| Formula | Symmetry | Method | Remark | Result |
|---|---|---|---|---|
| Sb2TeI | R-3m | rev-vdW-DF2 | - | unit cell volume (hexagonal axes) 841.9 Å³; number of formula units Z 6 |
| Cs2SI3ClBr2 | Fmm2 | PET-MAD-S 1.6 (machine-learned potential) | - | unit-cell volume (Z = 4) 1369 Å³ |
| L12 Sn3La | Pm-3m | PBE | - | conventional cell volume 111.6 Å³; number of atoms in the cell 4 |
| Ta3Hf2C5 | I4/mmm | PBE | - | volume of the conventional unit cell (Z = 2) 234.1 Å³ |
| Hf3Te2 | I4/mmm | r2SCAN+D4 | - | cell volume V 251.8 Å³; number of atoms in the cell 10 |
| ScB4 | P4/mbm | r2SCAN | - | cell volume 187.6 Å³; number of atoms in the cell 20 |
| Zr2ScN3 | P-3m1 | PBEsol | - | unit-cell volume (6 atoms) 69.43 Å³; volume per atom 11.57 Å³ |
| Na3Rh3PuS8 | R-3m | r2SCAN | - | cell volume V (hexagonal axes, Z = 3) 872.1 Å³ |
| sapphire (Al2O3) | - | LAK | - | cell volume (hexagonal axes) 256.8 Å³; number of atoms in the cell 30; volume per atom 8.560 Å³ |
| ScCaSrGeO6 | F-43m | MACE-MPA-0 (machine-learned potential) | - | unit cell volume (40 atoms) 502.8 Å³; volume per atom 12.57 Å³ |
| PtNb3Ta | Cmmm | PET-MAD-S 1.6 (machine-learned potential) | - | volume of the unit cell (20 atoms) 349.6 Å³ |
| TaFeSi2 | Immm | r2SCAN | - | cell volume 620.6 Å³; number of atoms in the cell 48 |
| LaSc2O4I | P4/mmm | HSE06 | - | conventional cell volume (8 atoms) 137.9 Å³; volume per atom 17.23 Å³ |
| ZnSe | - | LDA | - | volume of the unit cell 174.6 Å³; number of formula units Z 4 |
| Al3AgTi2 | R-3m | HSE06 | - | cell volume (hexagonal axes) 292.8 Å³; number of atoms in the cell 18 |
| Sn7In9PTe15 | R-3m | r2SCAN+rVV10 | - | volume of the conventional unit cell (hexagonal axes, 96 atoms) 2872 Å³; volume per atom 29.92 Å³ |
| FeBeSi | I4mm | r2SCAN | - | unit cell volume (Z = 2) 57.25 Å³ |
| Ti3TaNb2W3Al3 | Imm2 | HSEsol+SOC | - | volume of the conventional unit cell 383.7 Å³; number of formula units Z 2 |
| RuFeP | Amm2 | MACE-MPA-0 (machine-learned potential) | - | unit cell volume 224.1 Å³; number of formula units Z 6 |
| Cu3Cr2F17 | P2/c | r2SCAN+U+rVV10 | - | unit-cell volume (44 atoms) 493.7 Å³ |
| ULiN2 | I4_1/amd | PBEsol | - | unit cell volume 205.9 Å³; number of formula units Z 4 |
| CrHfC2 | P4/mmm | PBEsol | not the ground state | volume of the conventional unit cell 42.01 Å³; number of atoms in the cell 4 |
| C3H7N9O | P21/c | r2SCAN+rVV10 | - | conventional cell volume (80 atoms) 722.4 Å³ |
| InPr2Sb4 | P-4m2 | r2SCAN+rVV10 | - | unit cell volume (7 atoms) 210.6 Å³ |
| Mo3Ru5 | R32 | LDA | - | unit cell volume (hexagonal axes, Z = 3) 338.4 Å³; volume per atom 14.10 Å³ |
| MgPb2Br6 | C2/m | r2SCAN+rVV10 | - | volume of the unit cell 535.1 Å³; number of formula units Z 2; volume per atom 29.73 Å³ |
| Ga3Au3Zr2K | P-6m2 | r2SCAN | - | cell volume 194.2 Å³; number of atoms in the cell 9; volume per atom 21.58 Å³ |
| Cs6H4ClF | C2/m | r2SCAN+D3(BJ) | - | unit-cell volume 777.2 Å³; number of atoms in the cell 24 |
| AlCuCl4 | I-4 | r2SCAN+D3(BJ)+SOC | - | cell volume 282.2 Å³; number of atoms in the cell 12 |
| RuTa2 | P4/mmm | PBEsol | - | cell volume (Z = 2) 97.13 Å³ |
| SnPbSTe | R3m | PET-OMAD-S (machine-learned potential) | - | volume of the conventional unit cell (hexagonal axes) 339.3 Å³; number of atoms in the cell 12 |
| AlGa2B3N2P4 | Cm | HSE06 | - | conventional cell volume (24 atoms) 314.2 Å³ |